Computed values

Zr3Pd2In(110) slab (P4/mmm, #123), 4.4 Å thin film
functional: r²SCAN+rVV10
E_vac − EF: 3.84 eV

Na2HgSnCl6 (R3, #146)
functional: r²SCAN+rVV10
energy above the convex hull: 73 meV/atom
cohesive energy: 2.87 eV atom⁻¹
mass density: 3.69 g/cm3
E_form (SOC): -1.430 eV atom⁻¹

Rb3Sn2(SO4)2Cl3 (C2/m, #12)
functional: r²SCAN shifted to the HSE06 gap
refractive index n (λ → ∞): 1.73
electronic dielectric constant: 3.00
RI at 589 nm: 1.77
optical anisotropy Δn in the long-wavelength limit: 0.046
birefringence (λ = 589 nm): 0.059
Abbe's number: 25

TiNiPtZn (I-4m2, #119)
functional: DFT-r2SCAN
bulk modulus B0: 194 GPa

ZrMo2Se8 (P-3m1, #164)
functional: r²SCAN+D3(BJ)
atomic volume: 28.5 Å³ per atom

M-type LuTaO4 (C2/c, #15), Mg on the Lu site (Mg(Lu))
functional: r²SCAN with HSE06 band edges
acceptor ionization energy (0/-1): 0.81 eV
(0/-1) defect level below the bottom of the conduction band: 4.91 eV

HfZr2As3 (Immm)
functional: DFT-r2SCAN
hafnium 5d occupation number per atom: 3.0
zirconium 4d occupation number per atom: 3.1
barycentre of the filled part of the Zr 4d band referenced to the Fermi energy: -3.34 eV
arsenic 4s occupation number per atom: 1.5
barycentre of the filled part of the As 4s band referenced to the Fermi energy: -12.15 eV
arsenic 4p occupation number per atom: 3.8

SmAlGe (I41md, #109)
functional: DFT-r2SCAN
germanium 4p occupation number per atom: 3.1
barycentre of the filled part of the Ge 4p band referenced to the Fermi energy: -3.62 eV

CuGa4 (Cmmm)
functional: DFT-r2SCAN
shear modulus: 15.7 GPa
Young's modulus (Y): 44.1 GPa
Poisson ratio (ν): 0.41
mass density: 6.67 g/cm3
bulk modulus (K): 77.5 GPa
universal anisotropy index A^U: 16

Cu2CdSnSeS3 (Cm, #8)
functional: DFT-r2SCAN
shear modulus: 25 GPa
Young's modulus (Y): 66 GPa

NaCrGe2O6 pyroxene, temperature: 600 K
functional: r²SCAN+U
frequency below which phonons contribute 50% of κL: 70 cm-1
frequency below which phonons contribute 90% of κL: 282 cm-1

Cd5MgS5Te (P3m1, #156)
functional: DFT-PBEsol
remark: without LO-TO splitting
highest Γ-point phonon frequency: 354 cm-1

ZrTi2Si6 (C222, #21)
functional: DFT-r2SCAN
D(E) averaged from about 0.2 eV below to about 0.2 eV above EF: 0.395 states/eV per atom

Zn2CoTeO6 (C2/c, #15)
functional: r²SCAN+U
band-gap shift per unit pressure: 18.2 meV/GPa
theoretical band-gap deformation potential dE_g/d ln V: -2.79 eV
theoretical direct-gap volume deformation potential aV: -2.79 eV
d ln μ/d ln V of the magnetic moment μ: 0.00
bulk modulus (K): 153 GPa

baddeleyite (ZrO2), N-vacancy pair (N(O)–V(O))
functional: DFT-HSE06
remark: shallow levels aren't counted
q_min (most negative stable charge): -1 e

In3PAsSb (P3m1, #156)
functional: DFT-PBEsol
theoretical E_gap: 0.00 eV